compound; space group; theory; result
Ba2CuO4; I4/mmm; r2SCAN+rVV10; cell volume V (Z = 2) 205.0 Å³
Li2S2Sr; P-3m1, trigonal; DFT (PBEsol); "cell volume V 100.1 Å³; number of atoms in the cell 5; volume per atom 20.02 Å³"
SSe3V8; I4mm, tetragonal; rev-vdW-DF2; "cell volume V 369.7 Å³; number of formula units Z 2"
TiNbSi4; F222; DFT (LDA); "cell volume V 332.1 Å³; number of formula units Z 4"
SnGe3Te4; P3m1; vdW-DF3-opt2; cell volume V (8 atoms) 252.2 Å³
BiF4Fr2H2Rb; I4/mmm, tetragonal; PET-MAD-S 1.6 (machine-learned potential); "cell volume V 484.3 Å³; number of formula units Z 2"
CoGe8Ir2Ni; I4/mmm, tetragonal; HSE12s; "cell volume V (24 atoms) 379.1 Å³; volume per atom 15.80 Å³"
HfMoN2; P-3m1, trigonal; PET-OMat-S (machine-learned potential); "cell volume V 44.16 Å³; number of atoms in the cell 4"
Cu4FeLi3O8; C2/m, monoclinic; r2SCAN+U; cell volume V (Z = 2) 286.7 Å³
Ni5Pt3; R3m, rhombohedral; MACE-MPA-0 (machine-learned potential); cell volume V (hexagonal axes, Z = 3) 313.5 Å³
AlO6Y3; R3, rhombohedral; DFT (PBEsol); "cell volume V (hexagonal axes) 373.9 Å³; number of formula units Z 3"
Co2RuSi2; R3m, rhombohedral; DFT (PBEsol); "cell volume V (hexagonal axes) 170.5 Å³; number of formula units Z 3"